At the DFT (r2SCAN) level, tetragonal AgCuAl₂Te₄ (space group No. 121) shows an energy of formation of -0.4 eV per atom. At the the study of a defect in DD-RSH-CAM (with r2SCAN+rVV10's lattice and size correction) level, the point defect V_{Se} in ε-indium monoselenide (space group No. 187) shows a defect's acceptor level by DD-RSH-CAM, above the valence-band top of 1.36 eV and a distance of the Se vacancy's deepest level from a band edge, by DD-RSH-CAM of 0.11 eV.